With r²SCAN, we obtain for BaYCuS$_{3}$ in Cmcm, #63 (at 300 K) a median speed (heat carriers along the worst direction) of 2.1 km/s and a median lifetime (heat carriers along the worst direction) of 16 ps.
With r²SCAN, we obtain for SrPO3F in P21/c (at 600 K) a median speed (heat carriers) of 2.4 km/s.
With r²SCAN, we obtain for La$_{2}$OS$_{2}$ in Pnma, #62 (at 300 K) a median speed (heat carriers along the worst direction) of 1.5 km/s and a median lifetime (heat carriers along the worst direction) of 24 ps.
Calculations on β-selenious anhydride in Pmc2$_{1}$, #26 (at 300 K) with r2SCAN+rVV10 yield a median speed (heat carriers along the worst direction) of 1.3 km/s.
Calculations on iron(III) arsenate in P-1, #2 (at 300 K) with r2SCAN+U yield a median speed (heat carriers along the worst direction) of 1.7 km/s and a median lifetime (heat carriers along the worst direction) of 13 ps.
Calculations on Zn$_{3}$ScAlO$_{6}$ in R3m, #160 (at 600 K) with r²SCAN yield a median speed (heat carriers along the worst direction) of 2.8 km/s and a median lifetime (heat carriers along the worst direction) of 18 ps.
Calculations on CoSbS$_{3}$ in Pnma, #62 (at 300 K) with r²SCAN yield a median speed (heat carriers along the best direction) of 2.3 km/s and a median lifetime (heat carriers along the best direction) of 5.2 ps.
With r²SCAN, we obtain for AgCuAl2S4 in I-42m (at 300 K) a median speed (heat carriers along the worst direction) of 1.9 km/s and a median lifetime (heat carriers along the worst direction) of 36 ps.
With r2SCAN+rVV10, we obtain for SrHfTe$_{3}$ in C2/m, #12 (at 600 K) a median speed (heat carriers along the best direction) of 1.2 km/s and a median lifetime (heat carriers along the best direction) of 7.0 ps.
With r2SCAN+rVV10, we obtain for SrAl$_{2}$Te$_{2}$Se$_{2}$ in Cccm, #66 (at 300 K) a median speed (heat carriers along the best direction) of 1.5 km/s and a median lifetime (heat carriers along the best direction) of 5.4 ps.
Calculations on Al$_{4}$TiO$_{8}$ in C2/m, #12 (at 300 K) with r²SCAN yield a median speed (heat carriers along the best direction) of 4.1 km/s and a median lifetime (heat carriers along the best direction) of 4.8 ps.
With r2SCAN+rVV10, we obtain for Au$_{2}$TeS in Cm, #8 (at 600 K) a median speed (heat carriers along the worst direction) of 0.70 km/s and a median lifetime (heat carriers along the worst direction) of 11 ps.
With r²SCAN, we obtain for ThAgPO in P4/nmm, #129 (at 300 K) (remark: These force constants put the top of the spectrum at 499 cm⁻¹, where frozen waves give 563, so the fit is doubtful) a median speed (heat carriers along the worst direction) of 1.5 km/s and a median lifetime (heat carriers along the worst direction) of 23 ps.
With r²SCAN, we obtain for gadolinium oxide chloride in P4/nmm, #129 (at 300 K) a median speed (heat carriers along the worst direction) of 1.2 km/s and a median lifetime (heat carriers along the worst direction) of 7.6 ps.
Calculations on strontium sulphate in P6$_{4}$22, #181 (at 600 K) with r²SCAN yield a median speed (heat carriers) of 2.6 km/s.
Calculations on CsPaOS2 in P2_1/m, No. 11 (at T = 300 K) with r2SCAN+rVV10 yield a median speed (heat carriers along the worst direction) of 0.81 km/s and a median lifetime (heat carriers along the worst direction) of 9.1 ps.
With r2SCAN+U, we obtain for Rb$_{5}$LiNiSi$_{2}$O$_{8}$ in C2/c, #15 (at 300 K) a median speed (heat carriers along the best direction) of 1.7 km/s and a median lifetime (heat carriers along the best direction) of 0.76 ps.
Calculations on BaP2O6 in P21/c (at 300 K) with r²SCAN yield a median speed (heat carriers) of 2.0 km/s.
With r2SCAN+rVV10, we obtain for TaNiS$_{5}$ in Cmcm, #63 (at 600 K) a median speed (heat carriers along the worst direction) of 1.8 km/s and a median lifetime (heat carriers along the worst direction) of 36 ps.
With r2SCAN+rVV10, we obtain for PtSnSe4 in P2/m (at 600 K) a median speed (heat carriers along the worst direction) of 0.86 km/s and a median lifetime (heat carriers along the worst direction) of 27 ps.
Calculations on low-temperature germanium disulphide in Fdd2, #43 (at 600 K) with r2SCAN+rVV10 yield a median speed (heat carriers along the worst direction) of 1.0 km/s and a median lifetime (heat carriers along the worst direction) of 2.0 ps.
Calculations on MgPdTeO$_{6}$ in P-31c, #163 (at 300 K) with r²SCAN yield a median speed (heat carriers along the worst direction) of 2.1 km/s and a median lifetime (heat carriers along the worst direction) of 14 ps.
With r2SCAN+U, we obtain for CrWO$_{4}$ in Cmmm, #65 (at 300 K) a median speed (heat carriers along the best direction) of 3.5 km/s and a median lifetime (heat carriers along the best direction) of 14 ps.
With r2SCAN+U, we obtain for CsV(SO$_{4}$)$_{2}$ in P-3, #147 (at 300 K) a median speed (heat carriers along the best direction) of 1.9 km/s.